Simulation summary

r2SCAN meta-GGA gives Pd5HgSe (space group P4/mmm) a cell volume of 116.1 Å³ and a number of formula units Z of 1.